Computed values

Task: estimate the r²SCAN+rVV10 result for Nb2PtSe4S2 (C2/m, #12).
Answer: interband ε2 (3 eV) 10 and interband ε2 (5 eV) 12

Task: estimate the DFT (PBEsol) result for NiGaO3 (P63/mmc) (+1% biaxial strain in the (11-20) plane, other dimensions held).
Answer: density of states within about 0.2 eV of the Fermi level 0.258 states/eV per atom, spin polarisation near the Fermi level 99.21 %, largest spin moment on one atom 0.772 μB, energy relative to the unstrained cell 2.533 meV/atom and mean in-plane stress, positive in tension 3.994 GPa

Task: estimate the r²SCAN+rVV10 result for Ba8PN2 (C2/m).
Answer: elastic constant (C46) 1.1 GPa

Task: estimate the BEEF-vdW result for ordered Hg0.4Zn0.6Se0.8Te0.2 (R3m, #160).
Answer: lowest optical phonon at the zone centre (negative if imaginary) 15.60 cm⁻¹

Task: estimate the r2SCAN meta-GGA result for CaCuMg14O16 (Pmmm, #47) (T = 600 K).
Answer: frequency below which heat is carried (50%) 70 cm-1 and frequency below which heat is carried (90%) 269 cm-1

Q: What does HSE06 hybrid DFT give for Na3Cr3VSe8 (R-3m, #166)?
A: The computed least direct gap is 0.37 eV.

Task: estimate the r2SCAN meta-GGA result for Ca2RhZrO6 (P21/c).
Answer: field gradient Vzz (Ca) -2.08 ×10²¹ V/m², field gradient's asymmetry (Ca) 0.23, quadrupole coupling size (Ca) 2.05 MHz, highest NQR line (Ca) 0.437 MHz, field gradient Vzz (Rh) -15.5 ×10²¹ V/m² and field gradient's asymmetry (Rh) 0.17

Q: What does r²SCAN+rVV10 give for C20H12Cd3N14S6 (P-1, #2)?
A: The hole mass (at 16° from the normal to the ac plane) is 6.9 m_e and the hole mass (at 16° from a) is 31 m_e.

Task: estimate the r2SCAN meta-GGA result for Hf6In2Al (P-62m, #189).
Answer: plasma frequency 3.77 eV, rms Fermi velocity 4.63 ×10⁵ m/s, resistivity times mean free path 16.4 ×10⁻¹⁶ Ω m², lowest plasma frequency 1.79 eV, highest plasma frequency 6.03 eV and resistivity times mean free path along best axis 6.62 ×10⁻¹⁶ Ω m²

Task: estimate the DFT (PBEsol) result for Ta2PdRh3Al2 (I4mm).
Answer: bulk modulus 229 GPa

Q: What does r2SCAN meta-GGA give for ZrHg3 (Pm-3m, #221)?
A: The states at Fermi level with spin-orbit coupling is 0.80 per eV per atom.

Q: What does r²SCAN+U give for lanthanum ferrite (P4mm, #99)?
A: The electrons per atom (filled shells, La 5d) is 1.1, the band centre from the valence band top (filled shells, La 5d) is -3.27 eV, the electrons per atom (filled shells, La 4f) is 0.2, the band centre from the valence band top (filled shells, La 4f) is -2.37 eV, the electrons per atom (filled shells, Fe 3d) is 5.7 and the band centre from the valence band top (filled shells, Fe 3d) is -5.42 eV.